r2SCAN+D3(BJ) gives Sb2Se2Te [R-3m] (+3% [11-20]/[0001] shear strain) (remark: without LO-TO splitting) a highest zone-center phonon frequency of 197 cm-1.
DFT-r2SCAN gives In2Al2N3As [Cmm2] (remark: without LO-TO splitting) a highest zone-center phonon frequency of 619 cm-1.